First-principles data

tetrapalladium sulfide (Pd₄S) (No. 114), uniaxial strain ε = +1% along [110]
functional: DFT (r2SCAN)
volume: 14.9 A^3/atom

Sr₂GeSb₂ (No. 14)
functional: r2SCAN+rVV10
volume: 32.2 A^3/atom

KScO₂ (No. 160)
functional: DFT (r2SCAN)
volume: 13.8 A^3/atom

Nd₂ScSi₂ (No. 127)
functional: DFT (r2SCAN)
volume: 24.2 A^3/atom

CuV2Te4 (C2/m)
functional: DFT (r2SCAN)
volume: 23.6 A^3/atom

NaMg₄PAs₂ (No. 123)
functional: DFT (PBEsol)
volume: 23.1 A^3/atom

LaCu₂BiO₂Se₂ (No. 99), under biaxial strain of +1.5% in the (100) plane
functional: rMS-RPBEl
volume: 18.2 A^3/atom

Hf₅B₆ (No. 65)
functional: DFT (r2SCAN)
volume: 12.1 A^3/atom

SrCdBiF (No. 129), uniaxial strain ε = +2% along [110]
functional: r2SCAN+D3(BJ)-ATM
volume: 24.3 A^3/atom

Nb₂Pd (No. 69)
functional: DFT (PBEsol)
volume: 16.4 A^3/atom

Sr₂BiPtO₆ (No. 12)
functional: DFT (r2SCAN)
volume: 14.9 A^3/atom

SnS2 (R-3m)
functional: r2SCAN+rVV10
volume: 25.7 A^3/atom